Computed values

Formula; Symmetry; Case; Functional; Remark; Result
ScMnPb; Pnma; -; r2SCAN meta-GGA; -; "density of states N(E) averaged over approximately EF ± 0.4 eV 0.713 states/eV per atom; maximum spin magnetic moment on a single atom 3.782 μ_B"
Ti; P6/mmm; Nb substituting for Ti (11-fold site), 1 in 48; r²SCAN+D3(BJ)+SOC; -; density of states N(E) averaged over approximately EF ± 0.4 eV 1.022 states/eV per atom
Al3B3Sb4As2; P3m1; -; DFT-LDA; -; density of states N(E) averaged over approximately EF ± 0.4 eV 0.102 states/eV per atom
TaW3S7Se; Pm; neutral Cu_i center, 24-site supercell; rev-vdW-DF2; -; density of states N(E) averaged over approximately EF ± 0.4 eV 0.140 states/eV per atom
Li4CaPbP2H2; Amm2; 1:1 superlattice; DFT-LDA; -; density of states N(E) averaged over approximately EF ± 0.4 eV 0.100 states/eV per atom
WNb3SSe7; P3m1; -; HSE06+D3(BJ); -; density of states N(E) averaged over approximately EF ± 0.4 eV 0.448 states/eV per atom
CaNi4Au8; C2/m; -; DFT (PBEsol); -; density of states N(E) averaged over approximately EF ± 0.4 eV 0.759 states/eV per atom
FeIr3; P63/mmc; -; DFT (PBEsol); not the ground state; "density of states N(E) averaged over approximately EF ± 0.4 eV 1.173 states/eV per atom; degree of spin polarisation around EF 32.27 %; highest Γ-point phonon frequency of the simulation cell 231.8 1/cm; maximum spin magnetic moment on a single atom 2.349 μ_B"
Zr2Ag; Immm; -; DFT (PBEsol); -; "density of states N(E) averaged over approximately EF ± 0.4 eV 0.786 states/eV per atom; highest Γ-point phonon frequency of the simulation cell 211.0 1/cm"
HfTa2AlC4; P-1; -; r2SCAN meta-GGA; -; density of states N(E) averaged over approximately EF ± 0.4 eV 0.175 states/eV per atom
ordered W0.75Mo1.25Ta; Imm2; -; r²SCAN+SOC; -; "density of states N(E) averaged over approximately EF ± 0.4 eV 0.480 states/eV per atom; enthalpy of mixing ΔH_mix from the Fm-3m end members WMo3 and WTa3 -106.4 meV per atom"
CdMnOS; Pmmn; collinear uudd ordering; r2SCAN meta-GGA; -; "density of states N(E) averaged over approximately EF ± 0.4 eV 0.321 states/eV per atom; maximum spin magnetic moment on a single atom 3.747 μ_B; energy difference ΔE with respect to the FM-initialised solution 57.58 meV per Mn atom"